DFT results

La3Ru2Ag (P4/mmm) was studied in DFT-r2SCAN, where its shear modulus equals 17.2 GPa, its Young's modulus equals 47.8 GPa, its Poisson ratio equals 0.39, its density equals 8.33 g/cm³, its hydrostatic bulk modulus equals 72.3 GPa and its universal anisotropy index equals 2.6.
ZrPt2Cu (Pmmn) was studied in DFT-r2SCAN, where its shear modulus equals 71 GPa and its Young's modulus equals 190 GPa.
BaNiHfS3 (Cmcm) was studied in DFT-r2SCAN, where its shear modulus equals 44.3 GPa, its Young's modulus equals 112 GPa, its Poisson ratio equals 0.27, its density equals 6.39 g/cm³, its hydrostatic bulk modulus equals 79.7 GPa and its universal anisotropy index equals 0.51.
Within DFT-r2SCAN, Pd6CuZn2 (Fmmm) is found to have a shear modulus of 51.4 GPa, a Young's modulus of 140 GPa, a Poisson ratio of 0.36, a density of 10.9 g/cm³, a hydrostatic bulk modulus of 170 GPa and a universal anisotropy index of 2.9.